Computed values

LaRh2Sn2 (P4/nmm) by r2SCAN meta-GGA => elastic constant (C11) 164 GPa, elastic constant (C12) 84.4 GPa, elastic constant (C13) 105 GPa, elastic constant (C33) 157 GPa, elastic constant (C44) 34.2 GPa, elastic constant (C66) 33.4 GPa
perovskite erbium orthochromite by r2SCAN+U => elastic constant (C44) 92.3 GPa, elastic constant (C55) 126 GPa, elastic constant (C66) 127 GPa
MnSnWO6 (P-31c) by r2SCAN+U => elastic constant (C11) 273 GPa, elastic constant (C12) 138 GPa, elastic constant (C13) 67.3 GPa, elastic constant (C33) 138 GPa, elastic constant (C44) 41.9 GPa, elastic constant (C15) -4.9 GPa
tetragonal Zr3P (P4_2/n) by r2SCAN meta-GGA => elastic constant (C16) -3.0 GPa